Computed values

With r²SCAN, we obtain for Rb2Cu(SO4)2·6H2O [P21/c] a rate of change of the band gap with pressure of -66.5 meV/GPa, a calculated bandgap volume deformation potential αV of 1.77 eV, a calculated derivative of the smallest direct gap with respect to ln V of 1.77 eV and a bulk modulus (K) of 26.6 GPa.
Calculations on ordered YHf₀.₅Zr₀.₅Zn₆ [No. 187] with WC yield a density of states within about 0.4 eV of the Fermi energy of 0.442 states/eV per atom.
Calculations on In2Al3P3Sb2 [R3m] with GGA-PBEsol yield a min. optical phonon freq. at Γ (imag. as negative) of 28.50 cm^-1.
Calculations on ordered ZnSe₀.₅Te₀.₅ [No. 122] with BEEF-vdW yield a conduction-band effective mass of 0.08 mₑ.
Calculations on C₉H₆Cd₂Cl₃N₇ [No. 4] with r²SCAN+rVV10 shifted to the HSE06 gap yield a lowest photon energy with direct absorption coefficient α_dir ≥ 1 μm⁻¹ of 4.30 eV, a calculated onset–gap separation (E_onset − E_gap) of 0.04 eV, a lowest photon energy with direct absorption coefficient α_dir ≥ 10 μm⁻¹ of 4.36 eV, a coefficient of direct absorption for 589 nm light of 0.00 per μm and a η_max of an ideal 0.5 μm thick solar cell (direct transitions only) of 0.0 %.
With HSE, we obtain for Rb2KAg3P2 [R-3m] a calculated smallest direct band-gap energy Eg,dir of 2.02 eV and a calculated Eg (with SOC) of 1.99 eV.
Calculations on the Hf-Pd-Cu-Al compound HfPdCuAl [No. 187] with r²SCAN yield an average Bader volume of Hf of 14.1 Å^3, an average Bader volume of Pd of 23.3 Å^3, an average Bader volume of Cu of 17.4 Å^3 and an average Bader volume of Al of 9.1 Å^3.
With r²SCAN+rVV10, we obtain for spinel Y₂CdS₄ (T/K = 600) a 50% thermal conductivity accumulation frequency at 100 nm grain size of 47 cm^-1 and a 90% thermal conductivity accumulation frequency at 100 nm grain size of 146 cm^-1.